PBEsol run on Cu2ZnGeS2Se2 (P1) finished: unit cell volume = 157.7 Å³, number of atoms in the cell = 8
r2SCAN run on Cs8RaTi2O9 (P1) finished: unit cell volume (Z = 2) = 1022 Å³